Task: estimate the r2SCAN result for Mg₂WO₅ (#63).
Answer: r2SCAN Boltzmann-transport lattice thermal conductivity κl along the best-conducting direction at 300 K 5.19 W m-1 K-1

Experiment gives B2O3 (amorphous) a thermal conductivity of 0.58 W/(m K) (300 K).
Task: estimate the r2SCAN result for B₂O₃-I (temperature: 300).
Answer: r2SCAN Boltzmann-transport lattice thermal conductivity κl along the best-conducting direction at 300 K 11.46 W m-1 K-1, direction-averaged phonon thermal conductivity of the isotopically pure crystal at 300 K from the Boltzmann transport equation with r2SCAN 9.62 W m-1 K-1, four-phonon (4ph) share of scattering among the phonons responsible for heat transport at 300 K from the Peierls–Boltzmann equation in r2SCAN 13.0 %, Λ50 at 300 K (phonon BTE, r2SCAN) 14.7 nm, r2SCAN-BTE κl ∥ a at 300 K 11.46 W m-1 K-1 and κL along b at 300 K (r2SCAN, phonon BTE) 11.46 W m-1 K-1

Task: estimate the r2SCAN result for Hf2CoCuSn2 (P-42c).
Answer: r2SCAN Boltzmann-transport lattice thermal conductivity κl along the best-conducting direction at 300 K 12.02 W m-1 K-1

Q: What does r2SCAN give for K₂Pb₂O₃ (#199)?
A: The r2SCAN Boltzmann-transport lattice thermal conductivity κl along the best-conducting direction at 300 K is 1.12 W m-1 K-1.

Task: estimate the r2SCAN+rVV10 result for Cs₂RbVTe₃Se (#31) (temperature: 300).
Answer: r2SCAN Boltzmann-transport lattice thermal conductivity κl along the best-conducting direction at 300 K 0.21 W m-1 K-1, direction-averaged phonon thermal conductivity of the isotopically pure crystal at 300 K from the Boltzmann transport equation with r2SCAN 0.20 W m-1 K-1, four-phonon (4ph) share of scattering among the phonons responsible for heat transport at 300 K from the Peierls–Boltzmann equation in r2SCAN 20.0 %, Λ50 at 300 K (phonon BTE, r2SCAN) 8.0 nm, r2SCAN-BTE κl ∥ a at 300 K 0.20 W m-1 K-1 and κL along b at 300 K (r2SCAN, phonon BTE) 0.20 W m-1 K-1

Q: What does r2SCAN give for Cu2MgSnS4 (I-42m)?
A: The r2SCAN Boltzmann-transport lattice thermal conductivity κl along the best-conducting direction at 300 K is 6.01 W m-1 K-1.

Q: What does r2SCAN+rVV10 give for Mg2SeS (R-3m) (temperature: 300)?
A: The r2SCAN Boltzmann-transport lattice thermal conductivity κl along the best-conducting direction at 300 K is 5.98 W m-1 K-1, the direction-averaged phonon thermal conductivity of the isotopically pure crystal at 300 K from the Boltzmann transport equation with r2SCAN is 6.17 W m-1 K-1, the four-phonon (4ph) share of scattering among the phonons responsible for heat transport at 300 K from the Peierls–Boltzmann equation in r2SCAN is 11.5 %, the Λ50 at 300 K (phonon BTE, r2SCAN) is 15.1 nm, the r2SCAN-BTE κl ∥ a at 300 K is 5.98 W m-1 K-1 and the κL along b at 300 K (r2SCAN, phonon BTE) is 5.98 W m-1 K-1.

Task: estimate the r2SCAN result for CsZnGaTe₃ (#15) (temperature: 300).
Answer: r2SCAN Boltzmann-transport lattice thermal conductivity κl along the best-conducting direction at 300 K 0.75 W m-1 K-1, direction-averaged phonon thermal conductivity of the isotopically pure crystal at 300 K from the Boltzmann transport equation with r2SCAN 0.59 W m-1 K-1, four-phonon (4ph) share of scattering among the phonons responsible for heat transport at 300 K from the Peierls–Boltzmann equation in r2SCAN 16.8 %, Λ50 at 300 K (phonon BTE, r2SCAN) 15.4 nm, r2SCAN-BTE κl ∥ a at 300 K 0.73 W m-1 K-1 and κL along b at 300 K (r2SCAN, phonon BTE) 0.75 W m-1 K-1